Calculated properties

Q: What does r²SCAN+rVV10 give for tetragonal MgSiAs2(110) grown on orthorhombic Sr2Ge(001)?
A: The W_sep is 1.20 J/m^2, the closest atomic contact across the interface is 2.50 angstrom and the interface dipole barrier is 2.02 eV.

Q: What does r²SCAN+U give for Fe2AlO2(BO3) (Pbam, no. 55)?
A: The atomic volume is 9.5 Å³ per atom.

Task: estimate the r²SCAN result for K2Zn2Si8O19 (C2).
Answer: shear modulus μ 38.4 GPa, modulus of elasticity in tension 91.8 GPa, Poisson's ratio 0.20, crystallographic density Dx 2.94 g/cc, bulk modulus B 45.1 GPa and universal anisotropy factor AU 0.69

Q: What does HSE06 with spin–orbit coupling give for mobile holes (h⁺) in MgZnSe2 (P-4m2, no. 115)?
A: The Seebeck coefficient (1e+18 cm⁻³ doping, 300 K) is 543 uV/K, the Seebeck coefficient (1e+19 cm⁻³ doping, 300 K) is 346 uV/K, the Seebeck coefficient (1e+20 cm⁻³ doping, 300 K) is 165 uV/K and the Seebeck coefficient (1e+21 cm⁻³ doping, 300 K) is 55 uV/K.

Task: estimate the r²SCAN result for Li15PdTe8 (P42/mcm, no. 132).
Answer: E_f -1.08 eV per atom

Q: What does r²SCAN give for RbZnBP2O8 (P-1)?
A: The rms displacement of B along the a axis at 298 K is 0.086 angstrom, the r.m.s. amplitude of vibration of boron parallel to the b axis at 298 K is 0.102 angstrom, the square root of the c-axis mean-square displacement (MSD) of B at 298 K is 0.093 angstrom, the rms displacement of P along the a axis at 298 K is 0.088 angstrom, the r.m.s. amplitude of vibration of phosphorus parallel to the b axis at 298 K is 0.096 angstrom and the square root of the c-axis mean-square displacement (MSD) of P at 298 K is 0.086 angstrom.

Task: estimate the r²SCAN with HSE06 band edges result for a HfN/InGaAs2(001) Schottky contact (remark: this method failed a lab check: a barrier's change between two contacts on one III–V crystal; this method failed a lab check: a barrier's change between two nitrides or other such compounds on Si or Ge).
Answer: n-type barrier height -0.05 eV and p-type barrier height 0.57 eV

Task: estimate the r²SCAN result for Pb3Zn3(TeO6)(PO4)2 (P321) (remark: signs depend on the cell's orientation).
Answer: r11^el 1.13 pm/V and r41^el 0.00 pm/V

Q: What does r²SCAN with HSE06's shift give for germanium-selenium-sulfur glass (31 at.% Ge, 36 at.% Se and 33 at.% S) (remark: a learned potential made the glass)?
A: The index of refraction (n) for 1550 nm light is 2.240.

Q: What does r²SCAN give for La6IrAg2 (P21/c, no. 14)?
A: The atomic volume is 33.1 Å³ per atom.

Q: What does r²SCAN+rVV10 with HSE06 band edges give for cubic Sc4C3(110) grown on tetragonal LaOF(100)?
A: The VBO (Sc4C3 − LaOF) is 3.98 eV and the CBO (Sc4C3 − LaOF) is -1.44 eV.

Task: estimate the r²SCAN result for Ta6W5Mo (Immm, no. 71).
Answer: Ta 5d electron count per atom (filled states) 4.0, centre of gravity of the occupied Ta 5d states with respect to the Fermi energy -2.11 eV, W 5d electron count per atom (filled states) 5.0, centre of gravity of the occupied W 5d states with respect to the Fermi energy -2.02 eV, Mo 4d electron count per atom (filled states) 5.3 and centre of gravity of the occupied Mo 4d states with respect to the Fermi energy -1.97 eV

Q: What does r²SCAN give for MnSn3 (P-1, no. 2)?
A: The average Bader volume per Mn atom is 14.6 Å3 and the average Bader volume per Sn atom is 27.4 Å3.

Task: estimate the PBEsol result for CuAgCdGeS2Te2 (P1, no. 1).
Answer: S-wave velocity of the polycrystalline material 1.860 km/s and θD from the mean sound velocity 213.7 K

Task: estimate the r²SCAN result for Zr2Sb (I4/mmm, no. 139).
Answer: superconducting energy gap 0.046 meV, London magnetic penetration depth 64 nm, SC coherence length (ξ) 1400 nm, γ (with electron-phonon mass enhancement) 5.9 mJ/(K² mol of formula units), density of states at the Fermi level for both spins 0.59 per eV per atom and Drude plasma frequency 3.7 eV

Task: estimate the HSE06 result for Cd3Hg2ZnTe6 (P3m1, no. 156) (+2.4% biaxial strain in the (0001) plane, other dimensions held) (remark: doubtful: two programs disagree under PBEsol).
Answer: strain energy per atom 10.27 meV per atom